Cd3Hg2S4Te (Imm2) by r2SCAN+D4 (remark: doubtful) -> harmonic average of the effective mass of holes over crystal directions 0.164 m_e
Cs2Pb2Cl5Br (Amm2) by r2SCAN+SOC -> harmonic average of the effective mass of holes over crystal directions 0.233 m_e
Ti3Pt2NiSi3 (P3m1), +2% uniaxial strain along [11-20], other dimensions held by AK13 -> harmonic average of the effective mass of holes over crystal directions 0.944 m_e
Sc3Ga5N8 (I-4m2) by DFT (r2SCAN) -> harmonic average of the effective mass of holes over crystal directions 1.516 m_e, median of the energy distribution of optical transitions 6.510 eV, E_mix (ref. ScN and GaN, both F-43m) 82.03 meV per atom
In2SeS (P2/m), 1 + 1 superlattice by DFT-PBEsol (remark: doubtful: it relaxed to a cell whose proportions differ from the given one's by over 8%) -> harmonic average of the effective mass of holes over crystal directions 0.288 m_e, maximum phonon frequency at Γ (simulation cell) 299.5 cm-1, median of the energy distribution of optical transitions 3.273 eV
Sb6SeTe8 (P3m1) by TASK -> harmonic average of the effective mass of holes over crystal directions 0.102 m_e
Li4CdN2 (C2/m) by MN15-L -> harmonic average of the effective mass of holes over crystal directions 1.191 m_e, median of the energy distribution of optical transitions 3.839 eV
InGaS3 (Cmc21), +1% uniaxial strain along [001], other dimensions held by r2SCAN+D3(BJ) -> harmonic average of the effective mass of holes over crystal directions 0.814 m_e, strain energy 0.830 meV per atom, uniaxial tensile stress (negative in compression) 1.297 GPa